{"formula": "MgCd2Se2S", "sg": "Cmc2_1, orthorhombic", "xc": "r2SCAN+rVV10", "field gradient Vzz (Mg) [×10²¹ V/m²]": -0.44, "field gradient's asymmetry (Mg)": 0.80, "quadrupole coupling size (Mg) [MHz]": 2.12, "highest NQR line (Mg) [MHz]": 0.580, "field gradient Vzz (Cd) [×10²¹ V/m²]": -1.29, "field gradient's asymmetry (Cd)": 0.74}
{"formula": "KBaBiO4", "sg": "I4mm, tetragonal", "xc": "r²SCAN", "field gradient Vzz (K) [×10²¹ V/m²]": -0.37, "field gradient's asymmetry (K)": 0.00, "quadrupole coupling size (K) [MHz]": 0.541, "highest NQR line (K) [MHz]": 0.271, "field gradient Vzz (Ba) [×10²¹ V/m²]": -6.50, "field gradient's asymmetry (Ba)": 0.00}
{"formula": "Ca2Ag3Ge", "sg": "Fmmm", "xc": "r²SCAN", "field gradient Vzz (Ge) [×10²¹ V/m²]": 6.88, "field gradient's asymmetry (Ge)": 0.00, "quadrupole coupling size (Ge) [MHz]": 32.6, "highest NQR line (Ge) [MHz]": 5.43}
{"formula": "Sr3PdIn3Sn2", "sg": "P-62m, hexagonal", "xc": "r²SCAN", "field gradient Vzz (Sr) [×10²¹ V/m²]": -1.78, "field gradient's asymmetry (Sr)": 0.35, "quadrupole coupling size (Sr) [MHz]": 13.1, "highest NQR line (Sr) [MHz]": 2.17, "field gradient Vzz (Pd) [×10²¹ V/m²]": -1.16, "field gradient's asymmetry (Pd)": 0.00}
{"formula": "Cr2CoB2", "sg": "Immm, orthorhombic", "xc": "r²SCAN", "field gradient Vzz (Cr) [×10²¹ V/m²]": -0.99, "field gradient's asymmetry (Cr)": 0.28, "quadrupole coupling size (Cr) [MHz]": 3.61, "highest NQR line (Cr) [MHz]": 1.83, "field gradient Vzz (Co) [×10²¹ V/m²]": -1.52, "field gradient's asymmetry (Co)": 0.80}
{"formula": "Cs2PbV2O7", "sg": "R-3m, rhombohedral", "xc": "r²SCAN", "field gradient Vzz (V) [×10²¹ V/m²]": 2.22, "field gradient's asymmetry (V)": 0.00, "quadrupole coupling size (V) [MHz]": 2.79, "highest NQR line (V) [MHz]": 0.598}
{"formula": "Zr3Fe2Zn3", "sg": "P-62m, hexagonal", "xc": "r²SCAN", "field gradient Vzz (Zr) [×10²¹ V/m²]": 9.19, "field gradient's asymmetry (Zr)": 0.05, "quadrupole coupling size (Zr) [MHz]": 39.1, "highest NQR line (Zr) [MHz]": 11.7, "field gradient Vzz (Fe) [×10²¹ V/m²]": 0.69, "field gradient's asymmetry (Fe)": 0.00}
{"formula": "EuSi(PO4)2", "sg": "C2/m, monoclinic", "xc": "r²SCAN", "field gradient Vzz (Eu) [×10²¹ V/m²]": -14.5, "field gradient's asymmetry (Eu)": 0.16, "quadrupole coupling size (Eu) [MHz]": 318, "highest NQR line (Eu) [MHz]": 94.8, "field gradient Vzz (Si) [×10²¹ V/m²]": -1.76, "field gradient's asymmetry (Si)": 0.29}